Simulation summary

formula & space group & case & functional & linear specific heat coefficient γ [mJ/(mol K²)] \\
\hline
Ru$_2$CoAg & P3m1 & (11$\bar{2}$0) surface, thickness t = 5.4 Å & PBEsol+DMFT & 35.816 \\
Ni4Zn & I4/m & - & PBEsol+DMFT & 56.10 \\
Co2Si3 & - & (0001) film, about 9 Å thick, with Ge for the outermost Si & PBEsol+DMFT & 11.285 \\
VIr$_5$ & Cmmm & - & PBEsol+DMFT & 9.624 \\
CoAl$_6$Ge$_2$ & P$\bar{6}$ & - & PBEsol+DMFT & 6.156 \\
TiIr3Ga2 & P4/mmm & at 5 GPa & PBEsol+DMFT & 6.480 \\
Ta2NiIrP2 & Pmn21 & 2 + 2 superlattice & PBEsol+DMFT & 6.540 \\
D019 MoCo3 & P63/mmc & - & PBEsol+DMFT & 19.408 \\
Pd$_2$Ni & C2/m & (100) surface, thickness t = 9.8 Å & PBEsol+DMFT & 30.69 \\
TlNiO3 & Pnma & (001) surface, 5.2 Å film & PBEsol+DMFT & 59.20 \\
TiTaN & P4/nmm & - & PBEsol+DMFT & 2.589 \\
W$_8$Co & I4/mmm & with the lattice vectors of V$_8$Co & PBEsol+DMFT & 25.884 \\
LaCoSb$_2$ & P4/nmm & - & PBEsol+DMFT & 19.648 \\
TiW$_2$S$_2$Se$_4$ & P3m1 & - & PBEsol+DMFT & 3.762 \\
Co$_2$NiSi$_3$P$_6$ & C2 & (010) in-plane biaxial strain of +1.2% & PBEsol+DMFT & 20.51 \\
Co$_2$Ag$_2$Cu & C2/m & - & PBEsol+DMFT & 97.25 \\